Formula & Symmetry & System & Method & Remark & Result \\
\hline
Pm-3m YMg(100) on P-421m BaTe3(001) & - & - & r2SCAN+rVV10 & - & minimum atom–atom distance between film and substrate 2.97 Å; interface dipole -2.02 eV \\
cubic HfAgZn₂ & Fm3̄m & - & r2SCAN meta-GGA & - & mean atomic volume 16.3 Å^3/atom \\
orthorhombic K₂Na(O₂)₂ & Ibam & - & HSE06 hybrid DFT & - & theoretical E_gap 0.33 eV \\
Cu2FeSbO6 & P1 & - & r2SCAN+U & - & hole mass 19° off [011] 2.2 m_e; hole mass 27° off [11̄0] 8.9 m_e; hole mass 15° off [111̄] 17 m_e \\
orthorhombic SrAg₅Sn₂ & Immm & - & r2SCAN meta-GGA & - & Ag 4d electron count per atom (filled states) 9.8; silver 4d band centre (filled states only, Fermi level at zero) -4.89 eV; Sn 5s electron count per atom (filled states) 1.6; tin 5s band centre (filled states only, Fermi level at zero) -7.51 eV; Sn 5p electron count per atom (filled states) 3.4; tin 5p band centre (filled states only, Fermi level at zero) -2.52 eV \\
WMo3S2Te6 & Imm2 & Bi substituting for Te (next to 3 Mo), 1 in 12 & r2SCAN+rVV10+SOC & - & theoretical largest spacing between adjacent energy levels near the Fermi level 0.539 eV; theoretical occupied-unoccupied gap 0.000 eV \\
rhombohedral SbSiSe₃ & R3̄ & CB electrons & r2SCAN + spin-orbit coupling & The undoped crystal's own electrons and holes change the coefficient by 10 μV/K or more up to 10¹⁸ per cm³ at 900 K, and the second set's often at heavier doping and lower temperature too. Those values hang on the gap, and on giving electrons and holes the same relaxation time. r2SCAN usually makes a gap too narrow. HSE06 gives these bands a gap of 0.89 eV & maximum power factor divided by relaxation time at 300 K 16 ×10¹⁰ W/(m K² s); maximum power factor divided by relaxation time at 600 K 34 ×10¹⁰ W/(m K² s); maximum power factor divided by relaxation time at 900 K 43 ×10¹⁰ W/(m K² s) \\
monoclinic LiSrHoSe₃ & C2/m & - & r2SCAN+rVV10 & 4f levels left out & energy above the convex hull 14 meV/atom; mass per unit volume 5.51 g/cm³ \\